Computed values

orthorhombic BiSbSe3 [Pnma] by r2SCAN+rVV10 => volumetric mass density 6.73 g/cc, formation energy ΔE_cp relative to the most competing phases 5 meV per atom, cohesion energy 3.05 eV per atom
Au4Ba2H [P-6m2] by r2SCAN => volumetric mass density 10.15 g/cc, formation energy ΔE_cp relative to the most competing phases 43 meV per atom, cohesion energy 3.54 eV per atom, density of states at the Fermi level 0.22 per eV per atom
Rb2IrInH6 [Fm-3m] by r2SCAN+rVV10 => volumetric mass density 5.55 g/cc, formation energy ΔE_cp relative to the most competing phases 80 meV per atom, cohesion energy 2.87 eV per atom
La2NiGe3 [Fmmm] by r2SCAN => volumetric mass density 6.88 g/cc, formation energy ΔE_cp relative to the most competing phases -21 meV per atom, cohesion energy 4.90 eV per atom, density of states at the Fermi level 0.52 per eV per atom
Cu4Mg5Na2 [I4/mmm] by r2SCAN => volumetric mass density 3.35 g/cc, formation energy ΔE_cp relative to the most competing phases 78 meV per atom, density of states at the Fermi level 0.36 per eV per atom
Pd3Sb [Pmmn] by r2SCAN => volumetric mass density 11.29 g/cc, formation energy ΔE_cp relative to the most competing phases 41 meV per atom, cohesion energy 4.10 eV per atom, density of states at the Fermi level 0.54 per eV per atom
Ca3Pb [Pm-3m] by r2SCAN => volumetric mass density 4.25 g/cc, formation energy ΔE_cp relative to the most competing phases 53 meV per atom, cohesion energy 2.75 eV per atom, density of states at the Fermi level 0.07 per eV per atom
F6LiSb [Fm-3m] by r2SCAN => volumetric mass density 3.39 g/cc, formation energy ΔE_cp relative to the most competing phases 15 meV per atom, cohesion energy 3.90 eV per atom
Mg2NiSi [P6_3/mmc] by r2SCAN => volumetric mass density 3.60 g/cc, formation energy ΔE_cp relative to the most competing phases 65 meV per atom, cohesion energy 3.46 eV per atom, density of states at the Fermi level 0.36 per eV per atom
Ba2Pd2Pb [P4/mbm] by r2SCAN => volumetric mass density 7.98 g/cc, formation energy ΔE_cp relative to the most competing phases 106 meV per atom, cohesion energy 3.62 eV per atom, density of states at the Fermi level 0.47 per eV per atom
CuKS3Zr [Cmcm] by r2SCAN => volumetric mass density 3.71 g/cc, cohesion energy 4.71 eV per atom
B2EuF2O3 [P31m] by r2SCAN+rVV10 => volumetric mass density 5.56 g/cc, cohesion energy 6.35 eV per atom
Bi2Rb [P6_3/mmc] by PBE => volumetric mass density 7.29 g/cc, cohesion energy 2.22 eV per atom, density of states at the Fermi level 0.53 per eV per atom
Fe4Y [I4/mmm] by PBE => volumetric mass density 7.03 g/cc, cohesion energy 4.75 eV per atom, density of states at the Fermi level 0.69 per eV per atom
CaO4S [P6_422] by r2SCAN => volumetric mass density 2.55 g/cc, formation energy ΔE_cp relative to the most competing phases 13 meV per atom, cohesion energy 5.11 eV per atom [expt.: density 2.48 g/cm³ (β-CaO4S III (soluble anhydrite)); CaO4S (Cmcm): cohesive energy 2887.8 kJ/mol (298 K, standard enthalpy of atomisation)]
LiPS4Zn [I-4] by r2SCAN => volumetric mass density 2.57 g/cc, formation energy ΔE_cp relative to the most competing phases -11 meV per atom, cohesion energy 3.40 eV per atom